compound	symmetry	case	theory	longest Se–neighbour distance in the first coordination sphere [Å]	εzz (z normal to the (001) plane) [%]
KAg3ZrSe2S2	Cmm2, No. 35	under biaxial strain of +3% in the (001) plane	HSE06	2.792	-2.021